Computed values

According to r2SCAN+rVV10, a film of PtCoO2(0001) on Ge2Sb2Te5(0001) has a closest atomic contact across the interface of 2.52 angstrom and an interface dipole potential of 0.887 eV.
At the r²SCAN level, BaWO3F2 (P21/c) shows a calculated band-gap energy of 3.9 eV.
According to r²SCAN, ZrSbH (P-6m2) has a cell volume per atom of 16 Å^3/atom.
At the r²SCAN level, TaNbPd12Zn2 (I4/mmm) shows a calculated band-gap energy of 0.0 eV.
At the r²SCAN level, Na2LiRhO4 (P2/m) shows an AFM–PM transition temperature T_N of 54 K, a mean-field estimate of the ordering temperature of 87 K, a Weiss temperature of 5.4 K, a magnon bandwidth of 41 meV, a fastest spin-wave speed of 7.0 km/s and a lowest magnon velocity of 3.9 km/s.
At the r2SCAN with HSE06 band edges level, a Si monovacancy (V_{Si}) in Cu2CdSiTeSe3 (Cm) shows a number of unpaired spins in charge state +2 of 0.00, a number of unpaired spins in charge state 0 of 0.00, a number of unpaired spins in charge state -1 of 1 and a number of unpaired spins in charge state -2 of 2.
At the r2SCAN with HSE06's shift level, a-SnZnInGaOx (Sn:Zn:In:Ga = 31:30:26:13) (remark: a learned potential made the glass) shows an index of refraction (n) for 633 nm light of 2.081.
At the r²SCAN level, MoMnCo21B6 (F-43m) shows an electric field gradient V_zz at Mo of 0.00 ×10²¹ V/m², an electric field gradient V_zz at Mn of 0.00 ×10²¹ V/m², an electric field gradient V_zz at B of 0.34 ×10²¹ V/m², a B quadrupolar asymmetry parameter η_Q of 0.13, an absolute value of the nuclear quadrupole coupling constant of boron of 0.338 MHz and a highest-frequency B NQR line of 0.169 MHz.
According to DD-r2SCANH, Ir substituting for Bi in rhombohedral BiAlO3 (R3c) (1 in 8) has a calculated largest E_g near the Fermi energy of 4.147 eV and a calculated gap between the highest occupied and lowest unoccupied levels of 4.147 eV.
According to r²SCAN, ZrZnSn2 (P4/mmm) has a lowest optical-branch frequency at the BZ center (negative for an imaginary mode) of 65.37 cm⁻¹.
At the r²SCAN level, Y6CuS4 (Cmcm) shows an absorption cross section per unit volume of a small sphere in water from 400 to 700 nm of 34 μm²/μm³ and an absorption cross section per unit volume of a small sphere in water from 700 to 1350 nm of 7.1 μm²/μm³.
According to r2SCAN+rVV10, P63/mmc Ti2InN(0001) on R-3m KLaTe2(0001) has a closest atomic contact across the interface of 3.45 angstrom and an interface dipole potential of 2.24 eV.